Computed values

With HSE06, we obtain for a substitutional zirconium impurity at the germanium site (Zr_Ge) in a-O-Ge (33.3 at.% Ge, balance O) (⟨…⟩ over sites) (remark: this method failed its lab check; a learned potential made the glass) an E(+/0) - E_VBM of 0.47 eV and an E_CBM - E(+/0) of 4.75 eV.
Calculations on Ca2Ni3PdP4 (P-4m2) with r²SCAN yield a Vzz at the Ca nucleus of 0.26 ×10²¹ V/m², a quadrupole asymmetry parameter for calcium of 0.01, a size of the Ca NMR quadrupolar coupling CQ of 0.259 MHz and a highest Ca NQR frequency of 0.055 MHz.
With r2SCAN+U, we obtain for Mg1 Ni1 O9 Ti3 Zn1 (P3) an elastic shear modulus of 81.7 GPa, an elastic modulus (E) of 214 GPa, a Poisson's ratio of 0.31, a density of 4.71 g/cc, a bulk modulus of 188 GPa and an A^U of 0.38.
Calculations on ordered In0.5Al0.5I2 (P21/m) with r2SCAN + spin-orbit coupling yield a spin-splitting energy ΔE (VB) of 0.00 meV, a spin-splitting parameter α of the valence band of 0.00 eV Å, a spin-orbit-induced spin splitting in the conduction band of 0.00 meV and a linear spin-splitting coefficient of the conduction band of 0.00 eV Å.
With r2SCAN+U, we obtain for Mn5SiO12 (Cmmm) a K0 of 260 GPa.
Calculations on Ca1 Ga8 (I4/mmm) with r²SCAN yield a hyperbolic bandwidth of 0.00 eV and an average interband dielectric loss factor ε″ over the 800–2500 nm band of 95.
With r2SCAN+rVV10, we obtain for Li1 Rb1 Se3 Ti1 (C2/c) a mean atoms-in-molecules (AIM) charge on Rb of 0.81 e, a mean atoms-in-molecules (AIM) charge on Li of 0.89 e, a mean atoms-in-molecules (AIM) charge on Ti of 1.72 e and a mean atoms-in-molecules (AIM) charge on Se of -1.14 e.
With r²SCAN, we obtain for Al1 Pd1 Yb1 (Pnma) an electronic density of states at the Fermi level N(EF) of 0.91 per eV per atom.
Calculations on ordered Rb0.5K0.5AlSi (P4mm) with r²SCAN yield an atomic volume of 26.2 A^3/atom.
Calculations on Na2HPO3 (P21/c) with r²SCAN yield a Vzz at the H nucleus of 1.74 ×10²¹ V/m², a quadrupole asymmetry parameter for hydrogen of 0.01, a size of the H NMR quadrupolar coupling CQ of 0.120 MHz, a highest H NQR frequency of 0.090 MHz, a Vzz at the P nucleus of -0.53 ×10²¹ V/m² and a quadrupole asymmetry parameter for phosphorus of 0.68.
Calculations on a neutral missing niobium atom (v_Nb) (site 2 of 3) in C2 N4 Nb3 Zr3 (P4mm) (48 atoms per supercell) with r²SCAN yield a mean radial shift ⟨Δr⟩ of the defect's first neighbours (negative if inward) of -0.005 angstrom and a largest host-atom relaxation distance of 0.116 angstrom.
With r2SCAN+U, we obtain for NiTcO2 (C2/m) a Vzz at the Ni nucleus of 4.37 ×10²¹ V/m², a quadrupole asymmetry parameter for nickel of 0.97, a size of the Ni NMR quadrupolar coupling CQ of 17.1 MHz, a highest Ni NQR frequency of 9.82 MHz, a Vzz at the Tc nucleus of 23.2 ×10²¹ V/m² and a quadrupole asymmetry parameter for technetium of 0.17.
Calculations on Ce1 Li1 Na1 Se3 (P21/m) with r2SCAN+rVV10 yield a size of the Li NMR quadrupolar coupling CQ of 0.040 MHz, a highest Li NQR frequency of 0.020 MHz, a Vzz at the Ce nucleus of 5.32 ×10²¹ V/m² and a quadrupole asymmetry parameter for cerium of 0.03.
With r²SCAN, we obtain for Al9 Cu2 Y3 (Immm) an elastic shear modulus of 64.8 GPa, an elastic modulus (E) of 157 GPa, a Poisson's ratio of 0.21, a density of 4.13 g/cc, a bulk modulus of 89.1 GPa and an A^U of 0.09.
With r²SCAN, we obtain for Cu1 Ge4 O12 Yb2 (P-1) (at 600 kelvin) a lattice thermal conductivity κL of an individual 100 nm crystallite along the a axis of 1.8 W/m·K, a lattice thermal conductivity along the b axis within a single 100 nm grain of 2.0 W/m·K and a c-axis lattice thermal conductivity of a single 100 nm grain of 1.9 W/m·K.
Calculations on negative charge carriers (e⁻) in O2 Te1 (P-1) with r2SCAN + spin-orbit coupling yield a highest power factor normalised by the relaxation time at room temperature of 18 ×10¹⁰ W/(m K² s), a highest power factor normalised by the relaxation time at 600 K of 31 ×10¹⁰ W/(m K² s) and a highest power factor normalised by the relaxation time at 900 K of 36 ×10¹⁰ W/(m K² s).